compound, symmetry, theory, shear modulus μ [GPa], E [GPa], Poisson's ratio ν, ρ [g/cm^3], bulk modulus under hydrostatic loading [GPa], universal anisotropy index A^U
LaCN₂F, Cmcm, r2SCAN, 41.4, 110, 0.33, 4.95, 104, 0.37